CCoCr2 (space group #62)
functional: DFT (r2SCAN)
Co–C nearest-neighbor distance: 1.88 Å
Cr–C nearest-neighbor distance: 2.10 Å

Cs4ErLa3S8 (space group #166)
functional: r2SCAN+rVV10
Er–S nearest-neighbor distance: 2.78 Å
La–S nearest-neighbor distance: 2.89 Å
Cs–S nearest-neighbor distance: 3.48 Å

As2Pd2Yb (space group #139)
functional: DFT (r2SCAN)
first-neighbor distance r(As–As): 2.43 Å
Pd–As nearest-neighbor distance: 2.52 Å
Yb–As nearest-neighbor distance: 3.24 Å

LiPTeO5 (space group P-1)
functional: DFT (r2SCAN)
P–O nearest-neighbor distance: 1.50 Å
Te–O nearest-neighbor distance: 1.92 Å
Li–O nearest-neighbor distance: 1.96 Å

Br2CN2Sr2 (space group #12)
functional: DFT (r2SCAN)
C–N nearest-neighbor distance: 1.23 Å
Sr–N nearest-neighbor distance: 2.64 Å
Sr–Br nearest-neighbor distance: 3.13 Å

Ce3Rb4S8Th (space group #166)
functional: r2SCAN+rVV10
Th–S nearest-neighbor distance: 2.83 Å
Ce–S nearest-neighbor distance: 2.88 Å
Rb–S nearest-neighbor distance: 3.31 Å

Ba2CuMgCr2F14 (space group C2/c)
functional: r2SCAN+U
Cr–F nearest-neighbor distance: 1.89 Å
Cu–F nearest-neighbor distance: 1.91 Å
Mg–F nearest-neighbor distance: 2.07 Å
Ba–F nearest-neighbor distance: 2.64 Å

skutterudite NiP3
functional: DFT (r2SCAN)
first-neighbor distance r(P–P): 2.22 Å
Ni–P nearest-neighbor distance: 2.28 Å

Cs4RbK3H8 (space group R-3m)
functional: r2SCAN+rVV10
K–H nearest-neighbor distance: 2.88 Å
Rb–H nearest-neighbor distance: 2.94 Å
Cs–H nearest-neighbor distance: 3.07 Å

Ga2Ir2MgSc (space group #164)
functional: DFT (r2SCAN)
Ir–Ga nearest-neighbor distance: 2.53 Å
Mg–Ir nearest-neighbor distance: 2.76 Å
Sc–Ga nearest-neighbor distance: 2.86 Å

AuGe4La2Ni3 (space group #115)
functional: DFT (r2SCAN)
Ni–Ge nearest-neighbor distance: 2.39 Å
Au–Ge nearest-neighbor distance: 2.56 Å
La–Ge nearest-neighbor distance: 3.21 Å

Al8La3Y (space group #160)
functional: DFT (r2SCAN)
first-neighbor distance r(Al–Al): 2.81 Å
La–Al nearest-neighbor distance: 3.31 Å
Y–Al nearest-neighbor distance: 3.31 Å